DFT results

| crystal | space group | functional | nearest-neighbour bond length d(Te–O) [angstrom] | nearest-neighbour bond length d(Te–F) [angstrom] | nearest-neighbour bond length d(K–O) [angstrom] | nearest-neighbour bond length d(K–F) [angstrom] |
|---|---|---|---|---|---|---|
| rhombohedral F₃K₃O₃Te | R3 | r2SCAN meta-GGA | 1.83 | 2.02 | 2.59 | 2.62 |